DFT results

HSE06 gives HfNi3 in Pmmn a unit cell volume of 101.7 Å³, a number of formula units Z of 2 and a volume per atom of 12.72 Å³.

r2SCAN+rVV10 gives B2PN in Amm2 a unit cell volume of 99.52 Å³ and a number of formula units Z of 2.